Na₃RuCl₇ (space group Cm)
functional: r2SCAN+rVV10
electron effective mass for density of states calculations: 4.9 mₑ
effective density of states in the conduction band at room temperature: 2.7e+20 per cm³
splitting between the lowest CB and the next like-spin CB: 0.06 eV
m_h: 5.8 mₑ
m_h* (DOS): 4.8 mₑ
effective density of states at the valence band edge at room temperature: 2.6e+20 per cm³

BaCdBiF (space group P4/nmm)
functional: r2SCAN+rVV10
electron effective mass for density of states calculations: 0.35 mₑ
effective density of states in the conduction band at room temperature: 5.2e+18 per cm³
gap to the next-higher conduction band: 0.74 eV
m_h: 0.41 mₑ
m_h* (DOS): 2.4 mₑ
effective density of states at the valence band edge at room temperature: 9.2e+19 per cm³

K₂HgZn₂Se₄ (space group C2/m)
functional: r2SCAN+rVV10
electron effective mass for density of states calculations: 2.3 mₑ
effective density of states in the conduction band at room temperature: 8.6e+19 per cm³
gap to the next-higher conduction band: 1.09 eV
m_h: 0.76 mₑ
m_h* (DOS): 2.2 mₑ
effective density of states at the valence band edge at room temperature: 8.4e+19 per cm³

Tl₃OCl (space group P6₃/mmc)
functional: r2SCAN+rVV10
electron effective mass for density of states calculations: 0.96 mₑ
effective density of states in the conduction band at room temperature: 2.4e+19 per cm³
gap to the next-higher conduction band: 0.32 eV
m_h: 0.50 mₑ
m_h* (DOS): 1.4 mₑ
effective density of states at the valence band edge at room temperature: 4e+19 per cm³

Cs₃NaPt₂(CN)₈·3H₂O (space group C2/c)
functional: r2SCAN+rVV10
electron effective mass for density of states calculations: 1.7 mₑ
effective density of states in the conduction band at room temperature: 5.4e+19 per cm³
gap to the next-higher conduction band: 0.00 eV
m_h: 0.95 mₑ
m_h* (DOS): 5.5 mₑ
effective density of states at the valence band edge at room temperature: 3.2e+20 per cm³

Ag₂AsHSe₄ (space group P1)
functional: r2SCAN
electron effective mass for density of states calculations: 0.38 mₑ
effective density of states in the conduction band at room temperature: 5.8e+18 per cm³
gap to the next-higher conduction band: 1.17 eV
m_h: 1.3 mₑ
m_h* (DOS): 2.0 mₑ
effective density of states at the valence band edge at room temperature: 6.9e+19 per cm³

Ca₃Co₄O₉ (space group P1)
functional: r2SCAN+U
electron effective mass for density of states calculations: 7.6 mₑ
effective density of states in the conduction band at room temperature: 5.3e+20 per cm³
splitting between the lowest CB and the next like-spin CB: 0.01 eV
energy of the opposite-spin conduction band minimum above the CBM: 0.07 eV
m_h: 25 mₑ
m_h* (DOS): 11 mₑ

Bi₂ZnO₅ (space group Pbca)
functional: r2SCAN
electron effective mass for density of states calculations: 0.41 mₑ
effective density of states in the conduction band at room temperature: 6.5e+18 per cm³
gap to the next-higher conduction band: 0.31 eV
m_h: 6.2 mₑ
m_h* (DOS): 6.3 mₑ
effective density of states at the valence band edge at room temperature: 4e+20 per cm³

C6H11N7O4 (space group P-1)
functional: r2SCAN+rVV10
electron effective mass for density of states calculations: 5.1 mₑ
effective density of states in the conduction band at room temperature: 2.9e+20 per cm³
gap to the next-higher conduction band: 0.59 eV
m_h: 3.0 mₑ
m_h* (DOS): 4.2 mₑ
effective density of states at the valence band edge at room temperature: 2.1e+20 per cm³

Rb₄CaZn₃F₁₂ (space group Im-3m)
functional: r2SCAN
electron effective mass for density of states calculations: 0.51 mₑ
effective density of states in the conduction band at room temperature: 9.1e+18 per cm³
gap to the next-higher conduction band: 2.76 eV
m_h: 1.5 mₑ
m_h* (DOS): 1.4 mₑ
effective density of states at the valence band edge at room temperature: 4.3e+19 per cm³

Gd₂H₂I₃Cl (space group P3m1)
functional: r2SCAN+rVV10
electron effective mass for density of states calculations: 26 mₑ
effective density of states in the conduction band at room temperature: 3.3e+21 per cm³
splitting between the lowest CB and the next like-spin CB: 0.01 eV
m_h: 1.6 mₑ
m_h* (DOS): 3.6 mₑ
effective density of states at the valence band edge at room temperature: 1.7e+20 per cm³

Sr2AgFe2N3 (space group C2/c)
functional: r2SCAN
electron effective mass for density of states calculations: 1.9 mₑ
effective density of states in the conduction band at room temperature: 6.4e+19 per cm³
splitting between the lowest CB and the next like-spin CB: 0.21 eV
m_h: 1.7 mₑ
m_h* (DOS): 3.8 mₑ
effective density of states at the valence band edge at room temperature: 1.8e+20 per cm³